| crystal | space group | method | remark | result |
|---|---|---|---|---|
| monoclinic scandium copper oxide Sc4CuO7 | C2/m | DFT-PBEsol | - | unit-cell volume (Z = 2) 259.8 Å³; volume per atom 10.82 Å³ |
| orthorhombic SrCaSiO4 (strontium calcium orthosilicate) | Cmcm | rigid-ion Morse (force field) | doubtful: it relaxed to a cell whose proportions differ from the given one's by over 8% | cell volume V 329.5 Å³; number of formula units Z 4 |
| BaMnN3 | Cmcm | DFT-r2SCAN | - | volume of the unit cell 292.9 Å³; number of atoms in the cell 20 |
| trigonal InGaPAs | P3m1 | DFT-PBE | - | unit-cell volume (4 atoms) 100.4 Å³ |
| hexagonal intermetallic ReGa2 | P6_3/mmc | DFT (LDA) | - | cell volume V (6 atoms) 93.35 Å³ |
| L12 ScRh3 | - | PBE+D3 | - | unit cell volume 58.44 Å³; number of atoms in the cell 4 |
| orthorhombic intermetallic SrLaAu3 | Cmcm | PET-MAD-S 1.6 (machine-learned potential) | - | unit-cell volume 536.2 Å³; number of formula units Z 4 |
| monoclinic Sr6SSe3Te2 | C2/m | PET-OMAD-S (machine-learned potential) | - | conventional cell volume 750.5 Å³; number of atoms in the cell 24 |
| tetragonal Mg3BN3 (magnesium boronitride) | P4/mmm | DFT-PBEsol | - | volume of the unit cell 74.65 Å³; number of formula units Z 1; volume per atom 10.66 Å³ |
| orthorhombic osmium zinc silicide OsZnSi | Fdd2 | DFT-r2SCAN | - | volume of the unit cell (24 atoms) 313.9 Å³ |
| monoclinic ZrCl4 (zirconium chloride) | C2/m | r2SCAN+D4 | - | unit-cell volume (20 atoms) 527.0 Å³ |
| RuRh4Al5 | P4/mmm | DFT-r2SCAN | - | unit cell volume 132.0 Å³; number of atoms in the cell 10 |
| wurtzite magnesium telluride | P6_3mc | MACE-MPA-0+D3(BJ) (machine-learned potential) | - | unit-cell volume (Z = 2) 132.2 Å³ |
| tetragonal intermetallic Ti4Mn3Rh | P4/mmm | PET-OMat-S (machine-learned potential) | - | unit cell volume (8 atoms) 109.2 Å³; volume per atom 13.66 Å³ |
| tetragonal Na4TeO5 | I4 | DFT-r2SCAN | - | unit-cell volume 252.8 Å³; number of formula units Z 2; volume per atom 12.64 Å³ |
| Ni2Au2In5Bi | P3m1 | SevenNet-l3i5 (machine-learned potential) | doubtful: it relaxed to a cell whose proportions differ from the given one's by over 8% | unit-cell volume 218.7 Å³; number of atoms in the cell 10 |
| Sc6SiS5 | C2/m | DFT-PBEsol | - | conventional cell volume (Z = 2) 420.5 Å³; volume per atom 17.52 Å³ |
| bcc elemental bismuth | - | MACE-MPA-0 (machine-learned potential) | - | unit cell volume 62.77 Å³; number of atoms in the cell 2; volume per atom 31.38 Å³ |
| wurtzite gallium(III) antimonide | P6_3mc | DFT-PBE | - | unit-cell volume 120.0 Å³; number of atoms in the cell 4 |
| monoclinic strontium calcium tin oxide SrCaSn3O8 | Cm | DFT-r2SCAN | - | unit cell volume (Z = 2) 374.3 Å³ |
| CoPt2Cu | R3m | PET-OMat-S (machine-learned potential) | - | unit cell volume (hexagonal axes, Z = 3) 165.6 Å³ |
| rhombohedral yttrium indium selenide Y2InSe | R-3m | MS-PBEl | - | unit cell volume (hexagonal axes) 321.2 Å³; number of atoms in the cell 12 |
| double perovskite barium magnesium tungstate | - | LAK | - | volume of the unit cell 545.2 Å³; number of atoms in the cell 40 |
| tetragonal sodium manganese chromium telluride NaMnCrTe2 | P-4m2 | DFT-r2SCAN | - | volume of the conventional unit cell 150.1 Å³; number of formula units Z 1 |